Calculated properties

Li$_{2}$SrSnS$_{4}$ [I$\bar{4}$2m] | r2SCAN | S$_{vib}$ at 50 K: 24.0 J/(mol K) | S$_{vib}$ at 100 K: 75.2 J/(mol K) | S$_{vib}$ at 200 K: 168.0 J/(mol K) | S$_{vib}$ at 298 K: 235.2 J/(mol K) | S$_{vib}$ at 600 K: 367.2 J/(mol K) | S$_{vib}$ at 1000 K: 467.2 J/(mol K)
Sr$_{2}$MnHfO$_{6}$ [C2/m] | r2SCAN+U | S$_{vib}$ at 50 K: 14 J/(mol K) | S$_{vib}$ at 100 K: 57 J/(mol K) | S$_{vib}$ at 200 K: 145 J/(mol K) | S$_{vib}$ at 298 K: 218 J/(mol K) | S$_{vib}$ at 600 K: 370 J/(mol K) | S$_{vib}$ at 1000 K: 493 J/(mol K)
scheelite-type KTcO4 [I41/a] | r2SCAN | S$_{vib}$ at 50 K: 21.6 J/(mol K) | S$_{vib}$ at 100 K: 58.2 J/(mol K) | S$_{vib}$ at 200 K: 116.4 J/(mol K) | S$_{vib}$ at 298 K: 158.4 J/(mol K) | S$_{vib}$ at 600 K: 246.6 J/(mol K) | S$_{vib}$ at 1000 K: 318.0 J/(mol K) [expt.: standard entropy 164.78 J/(mol K) (298 K)]
AlB2-type ScB$_{2}$ [P6/mmm] | r2SCAN | S$_{vib}$ at 50 K: 0.3 J/(mol K) | S$_{vib}$ at 100 K: 3.3 J/(mol K) | S$_{vib}$ at 200 K: 17.1 J/(mol K) | S$_{vib}$ at 298 K: 33.3 J/(mol K) | S$_{vib}$ at 600 K: 74.1 J/(mol K) | S$_{vib}$ at 1000 K: 109.2 J/(mol K)
cesium dysprosium molybdenum oxide CsDyMo2O8 [P2/c] | r2SCAN | S$_{vib}$ at 50 K: 41 J/(mol K) | S$_{vib}$ at 100 K: 103 J/(mol K) | S$_{vib}$ at 200 K: 211 J/(mol K) | S$_{vib}$ at 298 K: 295 J/(mol K) | S$_{vib}$ at 600 K: 473 J/(mol K) | S$_{vib}$ at 1000 K: 617 J/(mol K)
InAl$_{2}$Sb$_{3}$ [Cc] | r2SCAN+rVV10 | S$_{vib}$ at 50 K: 34.2 J/(mol K) | S$_{vib}$ at 100 K: 84.6 J/(mol K) | S$_{vib}$ at 200 K: 162.6 J/(mol K) | S$_{vib}$ at 298 K: 216.0 J/(mol K) | S$_{vib}$ at 600 K: 316.2 J/(mol K) | S$_{vib}$ at 1000 K: 391.8 J/(mol K)
ordered ZnSn$_{0.5}$Si$_{0.5}$As$_{2}$ [I$\bar{4}$2m] | r2SCAN | S$_{vib}$ at 50 K: 15.2 J/(mol K) | S$_{vib}$ at 100 K: 44.8 J/(mol K) | S$_{vib}$ at 200 K: 95.2 J/(mol K) | S$_{vib}$ at 298 K: 130.8 J/(mol K) | S$_{vib}$ at 600 K: 197.6 J/(mol K) | S$_{vib}$ at 1000 K: 248.0 J/(mol K)
ordered Sr$_{0.5}$Ca$_{0.5}$N [C2/m] | r2SCAN | S$_{vib}$ at 50 K: 3.4 J/(mol K) | S$_{vib}$ at 100 K: 13.4 J/(mol K) | S$_{vib}$ at 200 K: 34.0 J/(mol K) | S$_{vib}$ at 298 K: 50.0 J/(mol K) | S$_{vib}$ at 600 K: 81.4 J/(mol K) | S$_{vib}$ at 1000 K: 106.0 J/(mol K)
AgBi$_{2}$RhO$_{6}$ [R3] | r2SCAN | S$_{vib}$ at 50 K: 33 J/(mol K) | S$_{vib}$ at 100 K: 88 J/(mol K) | S$_{vib}$ at 200 K: 185 J/(mol K) | S$_{vib}$ at 298 K: 262 J/(mol K) | S$_{vib}$ at 600 K: 420 J/(mol K) | S$_{vib}$ at 1000 K: 543 J/(mol K)
VSe [P6$_{3}$/mmc] | r2SCAN | S$_{vib}$ at 50 K: 4.4 J/(mol K) | S$_{vib}$ at 100 K: 18.4 J/(mol K) | S$_{vib}$ at 200 K: 44.2 J/(mol K) | S$_{vib}$ at 298 K: 62.2 J/(mol K) | S$_{vib}$ at 600 K: 96.0 J/(mol K) | S$_{vib}$ at 1000 K: 121.2 J/(mol K)
La$_{3}$ONS$_{2}$ [C2/m] | r2SCAN | S$_{vib}$ at 50 K: 18.9 J/(mol K) | S$_{vib}$ at 100 K: 65.1 J/(mol K) | S$_{vib}$ at 200 K: 146.3 J/(mol K) | S$_{vib}$ at 298 K: 205.1 J/(mol K) | S$_{vib}$ at 600 K: 319.9 J/(mol K) | S$_{vib}$ at 1000 K: 407.4 J/(mol K)
BiInIrO6 [P-31c] | r2SCAN | S$_{vib}$ at 50 K: 25.2 J/(mol K) | S$_{vib}$ at 100 K: 67.5 J/(mol K) | S$_{vib}$ at 200 K: 145.8 J/(mol K) | S$_{vib}$ at 298 K: 210.6 J/(mol K) | S$_{vib}$ at 600 K: 348.3 J/(mol K) | S$_{vib}$ at 1000 K: 458.1 J/(mol K)
ordered Sr$_{0.5}$Ca$_{0.5}$As [P$\bar{6}$2m] | r2SCAN+rVV10 | S$_{vib}$ at 50 K: 7.8 J/(mol K) | S$_{vib}$ at 100 K: 26.2 J/(mol K) | S$_{vib}$ at 200 K: 54.6 J/(mol K) | S$_{vib}$ at 298 K: 73.4 J/(mol K) | S$_{vib}$ at 600 K: 107.4 J/(mol K) | S$_{vib}$ at 1000 K: 132.6 J/(mol K)
Zn(OH)F [Pnma] | r2SCAN | S$_{vib}$ at 50 K: 4.8 J/(mol K) | S$_{vib}$ at 100 K: 18.4 J/(mol K) | S$_{vib}$ at 200 K: 48.8 J/(mol K) | S$_{vib}$ at 298 K: 74.4 J/(mol K) | S$_{vib}$ at 600 K: 128.8 J/(mol K) | S$_{vib}$ at 1000 K: 173.2 J/(mol K)
HfH$_{2}$S [R3m] | r2SCAN | S$_{vib}$ at 50 K: 4.0 J/(mol K) | S$_{vib}$ at 100 K: 15.6 J/(mol K) | S$_{vib}$ at 200 K: 39.2 J/(mol K) | S$_{vib}$ at 298 K: 58.0 J/(mol K) | S$_{vib}$ at 600 K: 104.0 J/(mol K) | S$_{vib}$ at 1000 K: 146.8 J/(mol K)
CaRhRuO$_{6}$ [P$\bar{3}$1c] | r2SCAN | S$_{vib}$ at 50 K: 12.6 J/(mol K) | S$_{vib}$ at 100 K: 43.2 J/(mol K) | S$_{vib}$ at 200 K: 113.4 J/(mol K) | S$_{vib}$ at 298 K: 174.6 J/(mol K) | S$_{vib}$ at 600 K: 310.5 J/(mol K) | S$_{vib}$ at 1000 K: 420.3 J/(mol K)
Sc$_{6}$SeO$_{12}$ [R$\bar{3}$] | r2SCAN | S$_{vib}$ at 50 K: 8 J/(mol K) | S$_{vib}$ at 100 K: 49 J/(mol K) | S$_{vib}$ at 200 K: 177 J/(mol K) | S$_{vib}$ at 298 K: 298 J/(mol K) | S$_{vib}$ at 600 K: 578 J/(mol K) | S$_{vib}$ at 1000 K: 806 J/(mol K)
TiO(SO$_{4}$)·H$_{2}$O [P2$_{1}$2$_{1}$2$_{1}$] | r2SCAN | S$_{vib}$ at 50 K: 13 J/(mol K) | S$_{vib}$ at 100 K: 42 J/(mol K) | S$_{vib}$ at 200 K: 102 J/(mol K) | S$_{vib}$ at 298 K: 154 J/(mol K) | S$_{vib}$ at 600 K: 276 J/(mol K) | S$_{vib}$ at 1000 K: 384 J/(mol K)
Tl$_{2}$B$_{12}$H$_{12}$ [Fm$\bar{3}$] | r2SCAN | S$_{vib}$ at 50 K: 70 J/(mol K) | S$_{vib}$ at 100 K: 130 J/(mol K) | S$_{vib}$ at 200 K: 211 J/(mol K) | S$_{vib}$ at 298 K: 289 J/(mol K) | S$_{vib}$ at 600 K: 533 J/(mol K) | S$_{vib}$ at 1000 K: 783 J/(mol K)
K4BaSi3O9 [Ama2] | r2SCAN | S$_{vib}$ at 50 K: 44 J/(mol K) | S$_{vib}$ at 100 K: 136 J/(mol K) | S$_{vib}$ at 200 K: 291 J/(mol K) | S$_{vib}$ at 298 K: 408 J/(mol K) | S$_{vib}$ at 600 K: 654 J/(mol K) | S$_{vib}$ at 1000 K: 857 J/(mol K)
Pb$_{6}$LaO$_{7}$Br [Cmcm] | r2SCAN+rVV10 | S$_{vib}$ at 50 K: 98 J/(mol K) | S$_{vib}$ at 100 K: 216 J/(mol K) | S$_{vib}$ at 200 K: 393 J/(mol K) | S$_{vib}$ at 298 K: 519 J/(mol K) | S$_{vib}$ at 600 K: 764 J/(mol K) | S$_{vib}$ at 1000 K: 951 J/(mol K)
Cd$_{2}$OS [Cmc2$_{1}$] | r2SCAN | S$_{vib}$ at 50 K: 21.6 J/(mol K) | S$_{vib}$ at 100 K: 52.4 J/(mol K) | S$_{vib}$ at 200 K: 100.4 J/(mol K) | S$_{vib}$ at 298 K: 134.4 J/(mol K) | S$_{vib}$ at 600 K: 200.4 J/(mol K) | S$_{vib}$ at 1000 K: 250.4 J/(mol K)
InSiTe [R-3m] | r2SCAN+rVV10 | S$_{vib}$ at 50 K: 20.1 J/(mol K) | S$_{vib}$ at 100 K: 45.9 J/(mol K) | S$_{vib}$ at 200 K: 84.6 J/(mol K) | S$_{vib}$ at 298 K: 111.3 J/(mol K) | S$_{vib}$ at 600 K: 161.4 J/(mol K) | S$_{vib}$ at 1000 K: 199.2 J/(mol K)
Cd$_{2}$OSe [Cmc2$_{1}$] | r2SCAN | S$_{vib}$ at 50 K: 26.8 J/(mol K) | S$_{vib}$ at 100 K: 62.8 J/(mol K) | S$_{vib}$ at 200 K: 114.4 J/(mol K) | S$_{vib}$ at 298 K: 149.6 J/(mol K) | S$_{vib}$ at 600 K: 216.0 J/(mol K) | S$_{vib}$ at 1000 K: 266.4 J/(mol K)
SrSnS$_{3}$ [Cmcm] | r2SCAN | S$_{vib}$ at 50 K: 16.0 J/(mol K) | S$_{vib}$ at 100 K: 52.5 J/(mol K) | S$_{vib}$ at 200 K: 116.0 J/(mol K) | S$_{vib}$ at 298 K: 160.5 J/(mol K) | S$_{vib}$ at 600 K: 244.5 J/(mol K) | S$_{vib}$ at 1000 K: 307.5 J/(mol K)
Sr$_{2}$MgBiSb [Cmc2$_{1}$] | r2SCAN+rVV10 | S$_{vib}$ at 50 K: 38.0 J/(mol K) | S$_{vib}$ at 100 K: 94.0 J/(mol K) | S$_{vib}$ at 200 K: 169.0 J/(mol K) | S$_{vib}$ at 298 K: 216.0 J/(mol K) | S$_{vib}$ at 600 K: 302.0 J/(mol K) | S$_{vib}$ at 1000 K: 365.5 J/(mol K)
V2GeC [P63/mmc] | r2SCAN | S$_{vib}$ at 50 K: 3.2 J/(mol K) | S$_{vib}$ at 100 K: 17.2 J/(mol K) | S$_{vib}$ at 200 K: 52.0 J/(mol K) | S$_{vib}$ at 298 K: 80.8 J/(mol K) | S$_{vib}$ at 600 K: 142.0 J/(mol K) | S$_{vib}$ at 1000 K: 190.8 J/(mol K)
Na$_{3}$Co(CO$_{3}$)(PO$_{4}$) [P2$_{1}$] | r2SCAN+U | S$_{vib}$ at 50 K: 17 J/(mol K) | S$_{vib}$ at 100 K: 69 J/(mol K) | S$_{vib}$ at 200 K: 174 J/(mol K) | S$_{vib}$ at 298 K: 257 J/(mol K) | S$_{vib}$ at 600 K: 437 J/(mol K) | S$_{vib}$ at 1000 K: 588 J/(mol K)
Y2Co3Al9 [Cmcm] | r2SCAN | S$_{vib}$ at 50 K: 13 J/(mol K) | S$_{vib}$ at 100 K: 71 J/(mol K) | S$_{vib}$ at 200 K: 217 J/(mol K) | S$_{vib}$ at 298 K: 332 J/(mol K) | S$_{vib}$ at 600 K: 560 J/(mol K) | S$_{vib}$ at 1000 K: 734 J/(mol K)
ordered Sr$_{0.5}$Ca$_{0.5}$F$_{2}$ [P4/mmm] | r2SCAN | S$_{vib}$ at 50 K: 3.6 J/(mol K) | S$_{vib}$ at 100 K: 18.0 J/(mol K) | S$_{vib}$ at 200 K: 50.4 J/(mol K) | S$_{vib}$ at 298 K: 75.6 J/(mol K) | S$_{vib}$ at 600 K: 124.8 J/(mol K) | S$_{vib}$ at 1000 K: 162.3 J/(mol K)
TcCl$_{3}$ [R$\bar{3}$m] | r2SCAN+rVV10 | S$_{vib}$ at 50 K: 14.0 J/(mol K) | S$_{vib}$ at 100 K: 39.2 J/(mol K) | S$_{vib}$ at 200 K: 86.0 J/(mol K) | S$_{vib}$ at 298 K: 120.4 J/(mol K) | S$_{vib}$ at 600 K: 186.4 J/(mol K) | S$_{vib}$ at 1000 K: 236.4 J/(mol K)
NbIrS4 [Pmn21] | r2SCAN+rVV10 | S$_{vib}$ at 50 K: 10.8 J/(mol K) | S$_{vib}$ at 100 K: 37.2 J/(mol K) | S$_{vib}$ at 200 K: 97.8 J/(mol K) | S$_{vib}$ at 298 K: 146.4 J/(mol K) | S$_{vib}$ at 600 K: 243.6 J/(mol K) | S$_{vib}$ at 1000 K: 318.0 J/(mol K)